Computed values

At the r2SCAN level, N7SrZr5 (space group Cmcm) shows a permittivity at 633 nm (ε1) of 5.9 and a permittivity at 633 nm (ε2) of 0.98. According to r2SCAN, C2GaSSc4 (space group P-6m2) has a permittivity at 633 nm (ε1) of 5.2 and a permittivity at 633 nm (ε2) of 11. At the r2SCAN level, NdNi2Sb2 (space group P4/nmm) shows a permittivity at 633 nm (ε1) of 0.04 and a permittivity at 633 nm (ε2) of 19. At the r2SCAN level, Ta5NbSn2 (space group P-4m2) shows a permittivity at 633 nm (ε1) of 3.9 and a permittivity at 633 nm (ε2) of 27.